First-principles data

1. CsF₅ (Imm2): DFT-r2SCAN calculated Kane energy of the transition across the least direct gap 0.00 eV
2. CsYCdSe₃ (Cmcm): DFT-r2SCAN calculated Kane energy of the transition across the least direct gap 1.57 eV
3. NaCdSb (Pnma): r2SCAN+rVV10 calculated Kane energy of the transition across the least direct gap 0.00 eV
4. NbOBr₂F (Imm2), gap: HSE06, wavelength: 589, thickness: 500: DFT-r2SCAN calculated Kane energy of the transition across the least direct gap 0.00 eV